First-principles data

Compound, Symmetry, Functional, Result
PtSnSb, P2/m, DFT-r2SCAN, unscreened free-carrier plasma energy ħω_p 4.88 eV; unscreened plasma energy (minimum over polarisation directions) 4.28 eV; lowest plasmon energy 15.96 eV; solar absorptance of an opaque sample 43 %; T_vis of a 10 nm film 20 %; width of the hyperbolic region 0.00 eV
Rh3Zn2, P4/mmm, DFT-r2SCAN, unscreened free-carrier plasma energy ħω_p 4.95 eV; unscreened plasma energy (minimum over polarisation directions) 2.99 eV; negative of the ratio of the real to the imaginary part of the permittivity at 633 nm 0.43; solar absorptance of an opaque sample 29 %; T_vis of a 10 nm film 22 %; width of the hyperbolic region 0.00 eV
tetragonal LaHfNbIr2, #119, DFT-r2SCAN, unscreened free-carrier plasma energy ħω_p 3.93 eV; unscreened plasma energy (minimum over polarisation directions) 2.72 eV; lowest plasmon energy 13.07 eV; solar absorptance of an opaque sample 46 %; T_vis of a 10 nm film 23 %; width of the hyperbolic region 0.00 eV
cubic Lu4NiGa12, #229, DFT-r2SCAN, unscreened free-carrier plasma energy ħω_p 3.42 eV; lowest plasmon energy 14.63 eV; negative of the ratio of the real to the imaginary part of the permittivity at 633 nm 0.19; solar absorptance of an opaque sample 31 %; T_vis of a 10 nm film 13 %; mean imaginary dielectric constant ε₂ due to interband transitions at wavelengths of 800 to 2500 nm 69
hexagonal CaIrSn, #189, DFT-r2SCAN, unscreened free-carrier plasma energy ħω_p 3.07 eV; unscreened plasma energy (minimum over polarisation directions) 2.36 eV; lowest plasmon energy 13.65 eV; negative of the ratio of the real to the imaginary part of the permittivity at 633 nm 0.19; solar absorptance of an opaque sample 41 %; T_vis of a 10 nm film 25 %
orthorhombic Sr2Au2Pb, #65, DFT-r2SCAN, unscreened free-carrier plasma energy ħω_p 4.87 eV; unscreened plasma energy (minimum over polarisation directions) 3.95 eV; lowest plasmon energy 8.47 eV; negative of the ratio of the real to the imaginary part of the permittivity at 633 nm 0.15; solar absorptance of an opaque sample 39 %
HoPt2Si, Pnma, DFT-r2SCAN, unscreened free-carrier plasma energy ħω_p 2.92 eV; unscreened plasma energy (minimum over polarisation directions) 2.37 eV; lowest plasmon energy 18.45 eV; solar absorptance of an opaque sample 49 %; T_vis of a 10 nm film 23 %; width of the hyperbolic region 0.00 eV
Ca2NiRuGe2, P-4m2, DFT-r2SCAN, unscreened free-carrier plasma energy ħω_p 3.33 eV; unscreened plasma energy (minimum over polarisation directions) 3.18 eV; lowest plasmon energy 14.33 eV; negative of the ratio of the real to the imaginary part of the permittivity at 633 nm 0.13; solar absorptance of an opaque sample 49 %; T_vis of a 10 nm film 36 %
trigonal Nb3VC2As2, #156, DFT-r2SCAN, unscreened free-carrier plasma energy ħω_p 4.53 eV; unscreened plasma energy (minimum over polarisation directions) 4.35 eV; lowest plasmon energy 21.57 eV; solar absorptance of an opaque sample 43 %; T_vis of a 10 nm film 24 %; width of the hyperbolic region 0.00 eV
tetragonal K3Ag2Cl6, #139, r2SCAN+rVV10, unscreened free-carrier plasma energy ħω_p 2.20 eV; unscreened plasma energy (minimum over polarisation directions) 0.02 eV; lowest plasmon energy 1.49 eV; onset of interband transitions 0.56 eV; above-plasmon transparency window width 0.58 eV; solar absorptance of an opaque sample 79 %
orthorhombic Ca2Ru2Ga, #71, DFT-r2SCAN, unscreened free-carrier plasma energy ħω_p 4.75 eV; unscreened plasma energy (minimum over polarisation directions) 1.95 eV; lowest plasmon energy 12.14 eV; solar absorptance of an opaque sample 45 %; T_vis of a 10 nm film 28 %; width of the hyperbolic region 0.27 eV
Sc2OsZn, P4/mmm, DFT-r2SCAN, unscreened free-carrier plasma energy ħω_p 4.81 eV; unscreened plasma energy (minimum over polarisation directions) 4.45 eV; lowest plasmon energy 12.74 eV; solar absorptance of an opaque sample 47 %; T_vis of a 10 nm film 23 %; width of the hyperbolic region 0.25 eV
tetragonal LaScHfIr2, #119, DFT-r2SCAN, unscreened free-carrier plasma energy ħω_p 2.79 eV; unscreened plasma energy (minimum over polarisation directions) 2.47 eV; lowest plasmon energy 12.25 eV; solar absorptance of an opaque sample 45 %; T_vis of a 10 nm film 25 %; width of the hyperbolic region 0.00 eV
cubic Pt7Ge, #225, DFT-r2SCAN, unscreened free-carrier plasma energy ħω_p 4.48 eV; negative of the ratio of the real to the imaginary part of the permittivity at 633 nm 0.36; solar absorptance of an opaque sample 29 %; T_vis of a 10 nm film 18 %; mean imaginary dielectric constant ε₂ due to interband transitions at wavelengths of 800 to 2500 nm 82
orthorhombic Ba2Bi3, #71, r2SCAN+rVV10, unscreened free-carrier plasma energy ħω_p 3.72 eV; unscreened plasma energy (minimum over polarisation directions) 1.04 eV; lowest plasmon energy 9.67 eV; solar absorptance of an opaque sample 52 %; width of the hyperbolic region 0.36 eV
orthorhombic Ag4SbS4, #63, DFT-r2SCAN, unscreened free-carrier plasma energy ħω_p 2.54 eV; unscreened plasma energy (minimum over polarisation directions) 0.34 eV; lowest plasmon energy 14.06 eV; solar absorptance of an opaque sample 69 %; T_vis of a 10 nm film 64 %; width of the hyperbolic region 0.63 eV
tetragonal Sn3Sb2As, #139, r2SCAN+rVV10, unscreened free-carrier plasma energy ħω_p 7.74 eV; unscreened plasma energy (minimum over polarisation directions) 7.68 eV; lowest plasmon energy 15.14 eV; negative of the ratio of the real to the imaginary part of the permittivity at 633 nm 1.1; solar absorptance of an opaque sample 19 %; T_vis of a 10 nm film 12 %
hexagonal La10Sb3Te3, #189, r2SCAN+rVV10, unscreened free-carrier plasma energy ħω_p 2.71 eV; unscreened plasma energy (minimum over polarisation directions) 2.14 eV; lowest plasmon energy 11.61 eV; negative of the ratio of the real to the imaginary part of the permittivity at 633 nm 0.18; solar absorptance of an opaque sample 51 %; T_vis of a 10 nm film 53 %
orthorhombic La2Ir3Si5, #72, DFT-r2SCAN, unscreened free-carrier plasma energy ħω_p 2.37 eV; unscreened plasma energy (minimum over polarisation directions) 2.13 eV; lowest plasmon energy 16.33 eV; solar absorptance of an opaque sample 50 %; T_vis of a 10 nm film 34 %; width of the hyperbolic region 0.00 eV
orthorhombic WMoCo, #70, DFT-r2SCAN, unscreened free-carrier plasma energy ħω_p 2.71 eV; unscreened plasma energy (minimum over polarisation directions) 2.44 eV; lowest plasmon energy 22.97 eV; solar absorptance of an opaque sample 38 %; T_vis of a 10 nm film 12 %; width of the hyperbolic region 0.00 eV
tetragonal Th2Pt4BeSi3, #115, DFT-r2SCAN, unscreened free-carrier plasma energy ħω_p 3.78 eV; unscreened plasma energy (minimum over polarisation directions) 2.55 eV; lowest plasmon energy 17.37 eV; solar absorptance of an opaque sample 46 %; T_vis of a 10 nm film 33 %; width of the hyperbolic region 0.00 eV
orthorhombic ZrCoGe3, #65, DFT-r2SCAN, unscreened free-carrier plasma energy ħω_p 3.55 eV; unscreened plasma energy (minimum over polarisation directions) 2.17 eV; lowest plasmon energy 18.22 eV; solar absorptance of an opaque sample 47 %; T_vis of a 10 nm film 20 %; width of the hyperbolic region 0.00 eV
Ni3Pd3Sn2, Pmmm, DFT-r2SCAN, unscreened free-carrier plasma energy ħω_p 1.75 eV; lowest plasmon energy 14.90 eV; negative of the ratio of the real to the imaginary part of the permittivity at 633 nm 0.43; solar absorptance of an opaque sample 34 %; T_vis of a 10 nm film 19 %; width of the hyperbolic region 0.00 eV
tetragonal HfTi2AgN, #123, DFT-r2SCAN, unscreened free-carrier plasma energy ħω_p 2.67 eV; unscreened plasma energy (minimum over polarisation directions) 2.17 eV; lowest plasmon energy 13.74 eV; solar absorptance of an opaque sample 47 %; T_vis of a 10 nm film 24 %; width of the hyperbolic region 0.00 eV